Simulation summary

| Formula | Symmetry | Theory | Formation energy per atom [eV atom⁻¹] |
|---|---|---|---|
| FeSb2O4 | P42/m | r²SCAN+U | -1.38 |